formula  symmetry  case  theory  surface energy averaged over both terminations [J m⁻²]  mean tensile surface stress averaged over in-plane directions [N/m]
MnFe3B4  Pmm2  (010) surface, ending in MnFeB2 over Fe2B2 and, on the other side, ending in Fe2B2 over MnFeB2  r²SCAN  3.20  1.4
LaCoGe3  I4mm  (101)-oriented surface, terminated by a half layer of La, with Ge beneath  r²SCAN  1.21  1.9